DFT results

Ca2CuNSe in P4/mmm was studied in HSE06, where its calculated band gap equals 1.46 eV.
Within HSE06, La5YSb6 in C2/m is found to have a calculated band gap of 0.00 eV.